Calculated properties

Boltzmann equation in r²SCAN, with Ge's mass set to 28.1 run on GeSi7 (P-43m), temperature: 300, mass of: Ge, mass: 28.1 finished: Tr(κph)/3 at T = 300 K from the phonon Boltzmann equation at the r2SCAN level, with one atomic species assigned a different mass = 141.34 W/m-K, largest principal value of the r2SCAN BTE lattice thermal conductivity tensor at 300 K with the mass of one element artificially altered = 141.34 W/m-K, lowest directional κL at 300 K (r2SCAN, phonon BTE, mass of one element altered) = 141.34 W/m-K, lattice thermal conductivity anisotropy κ_max/κ_min at 300 K with one element's mass changed (BTE, r2SCAN) = 1.00, r2SCAN BTE isotope-pure κph at T = 300 K, averaged over directions, with one element assigned a different mass = 151.04 W/m-K, r²SCAN BTE mode-averaged phonon linewidth normalized by frequency at 300 K with mass substitution on one element = 0.29 %
Boltzmann equation in r²SCAN+rVV10, with Ti's mass set to 178.5 run on monoclinic ordered Hf₀.₅Ti₀.₅S₃ (Pm), temperature: 300, mass of: Ti, mass: 178.5 finished: Tr(κph)/3 at T = 300 K from the phonon Boltzmann equation at the r2SCAN level, with one atomic species assigned a different mass = 6.12 W/m-K, largest principal value of the r2SCAN BTE lattice thermal conductivity tensor at 300 K with the mass of one element artificially altered = 11.38 W/m-K, lowest directional κL at 300 K (r2SCAN, phonon BTE, mass of one element altered) = 1.01 W/m-K, lattice thermal conductivity anisotropy κ_max/κ_min at 300 K with one element's mass changed (BTE, r2SCAN) = 11.23, r2SCAN BTE isotope-pure κph at T = 300 K, averaged over directions, with one element assigned a different mass = 6.18 W/m-K, r²SCAN BTE mode-averaged phonon linewidth normalized by frequency at 300 K with mass substitution on one element = 2.27 %